Simulation summary

Crystal & Space group & Method & Result \\
\hline
tetragonal Al$_{4}$P$_{2}$AsSb & P$\bar{4}$2m, no. 111 & DFT (r2SCAN) & unit cell volume 185.1 Å³; number of formula units Z 1 \\
hexagonal HfRuN$_{2}$ & P$\bar{6}$m2, no. 187 & PET-OMat-S (machine-learned potential) & unit cell volume (4 atoms) 44.14 Å³ \\
orthorhombic Nb$_{5}$VRhNi & Pmm2, no. 25 & DFT (PBEsol) & unit cell volume (8 atoms) 125.9 Å³ \\
rhombohedral ScInO$_{3}$ & R32, no. 155 & DFT (PBE) & unit cell volume (hexagonal axes) 379.4 Å³; number of atoms in the cell 30; volume per atom 12.65 Å³ \\